Simulation summary

r²SCAN run on BaCd2P2 (P-3m1) finished: total spin moment per formula unit = 0.00 μB
r²SCAN+U+rVV10 run on Y2CoSnO6 (R3) finished: total spin moment per formula unit = 0.00 μB
r²SCAN+rVV10 run on AgMnP2Se6 (C2) finished: total spin moment per formula unit = 4.0 μB
r²SCAN run on Sm2Co3Ga9 (Cmcm) (remark: 4f moments left out) finished: total spin moment per formula unit = 0.00 μB
r²SCAN run on SrRhSi (P213) finished: total spin moment per formula unit = 0.00 μB
PBE+U run on infinite-layer CaCoO2 (P4/mmm) (remark: another spin order may be lower) finished: total spin moment per formula unit = 2.50 μB
r²SCAN run on Cu2ZnSiTe2S2 (Fmm2) finished: total spin moment per formula unit = 0.00 μB
r²SCAN+rVV10 run on BaThBr6 (R-3) finished: total spin moment per formula unit = 0.00 μB
r²SCAN run on LaNiGeN (P4/nmm) (remark: the magnetic order is undecided) finished: total spin moment per formula unit = 0.00 μB
r²SCAN+rVV10 run on Cs2UCl6 (P-3m1) (remark: the magnetic order is undecided) finished: total spin moment per formula unit = 2.00 μB
r²SCAN+U run on La2ZnNiO6 (R-3) finished: total spin moment per formula unit = 0.00 μB
r²SCAN run on Na6Hf2O7 (C2/c) finished: total spin moment per formula unit = 0.00 μB
r²SCAN+rVV10 run on Th3AsSe2 (C2/c) finished: total spin moment per formula unit = 0.00 μB
r²SCAN run on LiNb2O5 (Cmcm) finished: total spin moment per formula unit = 0.00 μB
rSCAN run on MnPd2Ga (Fm-3m) (remark: another spin order may be lower) finished: total spin moment per formula unit = 4.4 μB
GGA-PBEsol run on MnFe2Pd3Ni6 (Pmm2) (remark: another spin order may be lower) finished: total spin moment per formula unit = 14.17 μB